Calculated properties

1. Ge3Si3C2 (R3m): revPBE volume of the conventional unit cell (hexagonal axes) 405.1 Å³, number of atoms in the cell 24
2. trigonal Ag₈CuSb₃ (P3m1, trigonal): PBEsol volume of the conventional unit cell (Z = 1) 226.4 Å³, volume per atom 18.87 Å³